{"formula": "W2TaVC2", "sg": "Cm", "xc": "MS-PBEl", "volume of the conventional unit cell [Å³]": 149.0, "number of atoms in the cell": 12}
{"formula": "La2Pd5Ga5", "sg": "Pmmm", "xc": "r²SCAN", "volume of the unit cell [Å³]": 220.6, "number of formula units Z": 1}